At the r2SCAN+rVV10 level, the I4/mcm CuAl2(101)/I4/mmm K2HgO2(101) interface, lattice match 4 shows a shortest nearest-neighbor distance across the interface of 1.70 Å and an interface dipole barrier of 3.38 eV.

At the r2SCAN level, CrCm6Si2S14 (space group No. 143) shows a ΔH_f of -1.79 eV atom⁻¹.

At the r2SCAN level, MnCoSn4 (space group I4/m) shows a V_zz(Co) of 0.64 ×10²¹ V/m², a Co quadrupolar asymmetry parameter η_Q of 0.00, a size of the Co NMR quadrupolar coupling C_Q of 6.53 MHz, a highest zero-field quadrupole resonance frequency of the Co nuclei of 1.40 MHz, a V_zz(Sn) of -9.26 ×10²¹ V/m² and a Sn quadrupolar asymmetry parameter η_Q of 0.15.

According to r2SCAN+rVV10, Rb2CdGeBr6 (space group R-3) has a computed smallest direct band-gap energy E_g,dir of 2.47 eV.

According to r2SCAN, Bi2Ti2O7 (bismuth titanium oxide) (space group No. 145) has an average volume per atom of 13.0 A^3/atom.

According to r2SCAN, Ti4PbC3 (titanium lead carbide) (space group No. 194) has an elastic shear modulus of 122 GPa and a Young modulus of 296 GPa.

According to r2SCAN + spin-orbit coupling, n-type conduction in HoPdBi intermetallic (space group No. 216) (remark: The undoped crystal's own electrons and holes change the coefficient by 10 μV/K or more up to 10¹⁹ per cm³ at 300 K, up to 10²⁰ at 600 K and up to 10²⁰ at 900 K, and the second set's often at heavier doping and lower temperature too. Those values hang on the gap, and on giving electrons and holes the same relaxation time. In the DFT code and without spin-orbit coupling, HSE06 gives these bands a gap of 0.15 eV) has a maximum PF/τ at 300 K of 23 ×10¹⁰ W/(m K² s), a maximum PF/τ at 600 K of 59 ×10¹⁰ W/(m K² s) and a maximum PF/τ at 900 K of 97 ×10¹⁰ W/(m K² s).

According to r2SCAN with HSE06 band edges, interstitial O (O_{i}) in RbYO2 (rubidium yttrium oxide) (space group No. 166) (remark: further charges may be stable) has a PL FWHM (300 K, hole capture, initial charge -2) of 0.67 eV.

According to r2SCAN+D3(BJ), C4H4I2HgN2 (space group No. 15) has an average I-site bond length (10 nearest neighbors) of 3.354 Å.

At the r2SCAN level, Be2TeS (space group No. 122) (at 600 K) shows a grain-interior phonon thermal conductivity parallel to a at 100 nm grain size of 6.3 W/m-K, an intragrain lattice thermal conductivity along b for a grain size of 100 nm of 6.3 W/m-K and an intragrain lattice thermal conductivity along c for a grain size of 100 nm of 6.9 W/m-K.

At the r2SCAN level, Y2O2Te (space group No. 139) (remark: without LO-TO splitting) shows a highest phonon wavenumber at q = 0 (without LO–TO splitting) of 516 cm-1.

At the r2SCAN level, NaAlSi (sodium aluminum silicide) (space group No. 129) shows an optical dielectric constant (real part, 633 nm) of 17 and an imaginary dielectric function ε_2(633 nm) of 3.0.

At the r2SCAN level, normal spinel MgGa2O4 (at 600 K) shows a lattice contribution to the thermal conductivity of 10 W/m-K, a lattice thermal conductivity κ_l in the absence of isotopic disorder of 10 W/m-K, a phonon thermal conductivity for a grain size of 100 nm of 6.0 W/m-K, a thermal diffusivity α (lattice only) of 2.7 mm²/s, a heat capacity at constant volume (C_v) of 3.68 MJ/(m³ K) and a mode-heat-capacity-weighted average anharmonic linewidth as a percentage of frequency of 3.3.

According to r2SCAN, glassy Fe0.36Co0.32Ta0.2W0.12 (remark: a learned potential made the glass) has a harmonic specific heat at 500 K of 0.250 J g⁻¹ K⁻¹ and a harmonic specific heat at 600 K of 0.252 J g⁻¹ K⁻¹.

At the r2SCAN+rVV10 level, P-3m1 Ge2As2Te5(0001) on Fm-3m HfO2(111) shows an ideal work of separation (W_sep) of 0.32 J/m^2, a shortest nearest-neighbor distance across the interface of 3.27 Å and an interface dipole barrier of -0.07 eV.

According to r2SCAN, In2SnGeS4 (space group No. 10) has a lowest optical phonon frequency at Γ (imaginary shown as negative) of -44.45 cm-1.